1. PaSc3 (P-6m2): GGA-PBEsol bulk modulus 67 GPa
2. Pd₂In (Pnma, #62): r²SCAN bulk modulus 147 GPa
3. V₂CuC (R3̄m, #166): GGA-PBEsol bulk modulus 190 GPa
4. MgYRh₂Si₂ (P3̄m1, #164): MACE-MPA-0 (machine-learned potential) bulk modulus 114 GPa
5. Y₂Fe₂O₅ (P4₂/m, #84): GGA-PBEsol bulk modulus 171 GPa
6. Bi₄P₂Se₃S (Cm, #8): PET-OMAD-S (machine-learned potential) bulk modulus 38 GPa
7. ZrNi2Al5 (I4/mmm): r²SCAN bulk modulus 131 GPa
8. W₃B₂ (Cmmm, #65): r²SCAN bulk modulus 350 GPa